Compound & Space group & System & measured & Theory & γ$_{el}$ [mJ/(mol K²)] \\
\hline
Nb$_2$C & P$\bar{3}$m1 & (11$\bar{2}$0) plane strained biaxially by -1% & unstrained Nb2C (orthorhombic): Sommerfeld coefficient = 0.84 mJ/(mol K²) (low-temperature specific heat) & PBEsol+DMFT & 3.141 \\
Cr3Ir13 & Amm2 & - & - & PBEsol+DMFT & 48.93 \\
WNi3 & I4/mmm & (100) surface, 3.5 Å film & - & PBEsol+DMFT & 17.048 \\
HfZrTi2N4 & R-3m & (11-20) surface, 7.8 Å film & - & PBEsol+DMFT & 12.352 \\